Calculated properties

Formula  Space group  Case  Theory  Result
RaMn2As2  I4/mmm, tetragonal  -  r2SCAN  volume 24.4 A^3/atom
Sm2SCl4  C2/c, monoclinic  electron transport  r2SCAN+SOC  S at carrier concentration 1e+18 cm⁻³ and T = 300 K -671 uV/K; S at carrier concentration 1e+19 cm⁻³ and T = 300 K -473 uV/K; S at carrier concentration 1e+20 cm⁻³ and T = 300 K -279 uV/K; S at carrier concentration 1e+21 cm⁻³ and T = 300 K -111 uV/K